Calculated properties

DFT (r2SCAN) run on HfSi2C3 (P63mc) finished: unit cell volume = 145.3 Å³, number of formula units Z = 2
DFT (r2SCAN) run on trigonal Be10O7N2 (P3m1) finished: unit cell volume = 130.3 Å³, number of atoms in the cell = 19
PW91 run on hexagonal Ti3Ir3GeSi2 (P-6) finished: unit-cell volume (Z = 1) = 135.4 Å³, volume per atom = 15.05 Å³
PET-OMAD-S (machine-learned potential) run on Sr2ZnAsSb (Cmc21) finished: cell volume (20 atoms) = 580.8 Å³
DFT-PBE run on tetragonal PtPd2 intermetallic (I4/mmm) finished: cell volume (Z = 2) = 92.23 Å³, volume per atom = 15.37 Å³
SCAN run on triclinic Ba6Ga2N6H3F (P-1) finished: unit-cell volume = 329.6 Å³, number of formula units Z = 1
hybrid DFT (HSE06) run on monoclinic GaAlTe2Se (Cc) finished: unit cell volume = 608.6 Å³, number of atoms in the cell = 20, volume per atom = 30.43 Å³
r2SCAN+D3(BJ) run on triclinic Ga4TeS3H4 (P1) finished: volume of the unit cell (Z = 1) = 242.4 Å³
SOGGA run on tetragonal Ca2Mn3As2O2 (I-4m2) finished: volume of the unit cell = 261.5 Å³, number of atoms in the cell = 18
DFT-PBE run on tetragonal lead titanium molybdenum oxide Pb2TiMoO6 (P4/mmm) finished: unit cell volume = 126.7 Å³, number of atoms in the cell = 10, volume per atom = 12.67 Å³
PBE+D3(BJ) run on rhombohedral Sb2SeTe2 (R3m) finished: cell volume (hexagonal axes) = 440.4 Å³, number of atoms in the cell = 15, volume per atom = 29.36 Å³
DFT-PBE run on rhombohedral Zn2SnGeO6 (R3) finished: unit cell volume (hexagonal axes) = 334.1 Å³, number of formula units Z = 3
DFT (r2SCAN) run on cubic sodium palladium phosphide Na2Pd3P (P4332) finished: unit cell volume = 392.2 Å³, number of formula units Z = 4
PBE+D3(BJ) run on tetragonal cesium sodium telluride CsNaTe (P4/nmm) finished: unit-cell volume = 234.3 Å³, number of formula units Z = 2, volume per atom = 39.04 Å³
AM05 run on tetragonal ordered Ga0.25Al0.75Bi (P-4m2) finished: conventional cell volume = 259.9 Å³, number of atoms in the cell = 8, volume per atom = 32.49 Å³
MACE-MPA-0 (machine-learned potential) run on tetragonal MgPt4Pd4 intermetallic (I4/mmm) finished: unit-cell volume (Z = 2) = 278.6 Å³, volume per atom = 15.48 Å³
DFT (r2SCAN) run on Nb3MoPdHg3C2 (P-3m1) finished: volume of the conventional unit cell = 321.4 Å³, number of formula units Z = 2
hybrid DFT (HSE06) run on rhombohedral tin lead silicide Sn2PbSi (R3m) finished: cell volume (hexagonal axes, Z = 6) = 778.3 Å³
DFT (r2SCAN) run on orthorhombic cesium sodium tin fluoride CsNaSnF6 (Pbcn) finished: volume of the conventional unit cell (72 atoms) = 1237 Å³
PET-OMat-S (machine-learned potential) run on rhombohedral BSiSbN4 (R3) finished: unit cell volume (hexagonal axes, 21 atoms) = 313.6 Å³
DFT (r2SCAN) run on Al2B4PN5 (C222) finished: cell volume (24 atoms) = 200.0 Å³, volume per atom = 8.334 Å³
DFT-PBEsol run on rhombohedral hafnium titanium hydride HfTiH3 (R3m) finished: unit cell volume (hexagonal axes, 15 atoms) = 138.2 Å³
DFT (r2SCAN) run on SmCo9Si2 (I41/amd) finished: unit-cell volume (Z = 4) = 593.3 Å³
DFT (r2SCAN) run on orthorhombic Cd4AsSe2I (Aem2) finished: unit cell volume = 997.1 Å³, number of formula units Z = 4, volume per atom = 31.16 Å³